DFT results

Task: estimate the HSE06 result for B₄VZr₂ [Immm] (ε_biax = +2.4% in the (001) plane).
Answer: theoretical E_gap 0.00 eV

Q: What does r2SCAN give for Ag₃Au₈Cu₂ [P2/m]?
A: The (ρλ)_max (worst transport axis) is 14.9 ×10⁻¹⁶ Ω m².

Q: What does r2SCAN give for HfN₆Zr₄ [Cmcm]?
A: The absorptive part of the interband relative permittivity at 0.5 eV is 30, the absorptive part of the interband relative permittivity at 0.75 eV is 18, the absorptive part of the interband relative permittivity at 1 eV is 18, the absorptive part of the interband relative permittivity at 1.25 eV is 11, the absorptive part of the interband relative permittivity at 1.5 eV is 4.7 and the absorptive part of the interband relative permittivity at 2 eV is 2.9.

Task: estimate the PBEsol result for Sn₃Tl₅ [P4/mmm].
Answer: mean density of states in a window of roughly ±0.2 eV centred on EF 0.486 states/eV per atom, C11 68.12 GPa, C12 20.90 GPa, C13 32.30 GPa, C33 54.22 GPa and C44 12.23 GPa

Q: What does r2SCAN give for Al₂Cu₄La₃ [C2/m]?
A: The Vzz(Al) is 1.12 ×10²¹ V/m², the EFG asymmetry (Al) is 0.05, the absolute value of the nuclear quadrupole coupling constant of aluminum is 3.96 MHz and the highest NQR transition frequency for Al is 1.19 MHz.

Q: What does HSE06 give for Hf₃O₈Pb [P4̄m2]?
A: The volume is 14.5 Å³ per atom.

Task: estimate the MACE-MPA-0 (machine-learned potential) result for CuO₂PPt [Cmc2₁].
Answer: formation energy per atom -0.85 eV/atom

Q: What does r2SCAN give for In₅La₂Pd₄ [Fmmm]?
A: The perceptual lightness L* is 76, the a* value is 4, the CIE 1976 b* coordinate is 5 and the colour coordinate C* (CIELAB) is 7.

Task: estimate the r2SCAN+rVV10 result for AsCdCl₆K [P312].
Answer: energy offset between the first and second valence bands 0.67 eV

Task: estimate the r2SCAN+U result for kieserite-type CoSO₄·H₂O (remark: without LO-TO splitting).
Answer: maximum zone-center phonon frequency (no LO-TO splitting) 3362 cm^-1

Q: What does r2SCAN give for NbPd₉Sc₂ [P4/mmm]?
A: The reflection dip wavelength λ_dip is 530 nm and the R_min at the reflectivity dip is 57 %.

Task: estimate the HSE06 result for Cs₂F₆LiRh [P3̄m1] (uniaxial strain ε = -1% along [112̄0]).
Answer: theoretical min. direct gap 4.801 eV

Task: estimate the r2SCAN+rVV10 shifted to the HSE06 gap result for RbBaInP2 [C2/m].
Answer: theoretical offset of the absorption onset above the band gap 0.10 eV, photon energy hν at the 10 per micron onset of direct absorption 2.22 eV, α_direct at λ = 589 nm 8.9 per μm and ideal solar cell efficiency η (thickness L = 0.5 μm, direct absorption) 28.1 %

Q: What does r2SCAN give for Ga₃Pd₄SnSr₂ [P4̄m2] (remark: metallic, and in good metals electrons carry most of the heat)?
A: The ratio of bulk to shear moduli (K/G) is 3.63, the longitudinal speed of sound is 3.96 km/s, the transverse sound velocity is 1.78 km/s, the average speed of sound is 2.01 km/s, the Debye temperature is 217 K and the lower limit of lattice thermal conductivity is 0.55 W/m-K.

Task: estimate the r2SCAN result for AgBiGa₄ [C2/m].
Answer: Ag 4d PDOS at EF (states/eV/Ag atom) 0.060, Ga 4s PDOS at EF (states/eV/Ga atom) 0.067, Ga 4p PDOS at EF (states/eV/Ga atom) 0.25, Bi 6s PDOS at EF (states/eV/Bi atom) 0.028 and Bi 6p PDOS at EF (states/eV/Bi atom) 0.34

Task: estimate the r2SCAN result for Ca₂N₄TiZr [P2/m].
Answer: pressure coefficient of the band gap dE_g/dP -7.3 meV/GPa, theoretical dE_g/d ln V 1.34 eV, theoretical change in the smallest direct energy gap per unit volumetric strain 1.34 eV and bulk modulus 182 GPa

Task: estimate the r2SCAN+rVV10 with HSE06 band edges result for Fd-3m MgSc2S4(110) on I-42d CuAlSe2(110).
Answer: VBO (MgSc₂S₄ relative to CuAlSe₂) -1.37 eV and CBO (MgSc₂S₄ relative to CuAlSe₂) -1.07 eV

Task: estimate the r2SCAN result for Ba6Mg5Ag [Cmmm].
Answer: formation energy per atom -0.07 eV/atom

Task: estimate the r2SCAN+rVV10 result for CeCsS₃ [C2/m].
Answer: ΔE_hull 84 meV atom⁻¹, cohesive energy of the solid 4.55 eV/atom and mass per unit volume 4.08 g cm⁻³

Q: What does r2SCAN+U give for RbFe(SO4)2 [P-3]?
A: The Vzz(S) is -3.05 ×10²¹ V/m², the EFG asymmetry (S) is 0.00, the absolute value of the nuclear quadrupole coupling constant of sulfur is 5.11 MHz and the highest NQR transition frequency for S is 2.56 MHz.

Task: estimate the r2SCAN+U result for CaLaO₆V₂ [Pm].
Answer: largest spin magnetic moment in an atom-centered sphere 1.36 μ_B, mean spin splitting ⟨ΔEs⟩ of the filled bands (topmost 1 eV) 0.003 eV, mean spin splitting ⟨ΔEs⟩ of the empty bands (lowest 1 eV) 0.003 eV and E(best non-AM order) − E(best AM order) 14 meV per magnetic atom

Q: What does r2SCAN+rVV10 give for Ba₂Se₄Ti [P2₁/m]?
A: The mean net atomic charge of Ba from Bader analysis is 1.48 e, the mean net atomic charge of Ti from Bader analysis is 1.64 e and the mean net atomic charge of Se from Bader analysis is -1.15 e.

Q: What does r2SCAN+rVV10 give for Cl₆LiPRb₂ [Fm3̄m]?
A: The theoretical E_gap is 2.69 eV.

Task: estimate the r2SCAN result for AsO₃Y [R3m] (at 600 kelvin).
Answer: median mean free path Λ of thermal energy carriers 25 nm, median group velocity vg of the heat carriers 2.4 km/s and median relaxation time of heat-carrying phonons 7.9 ps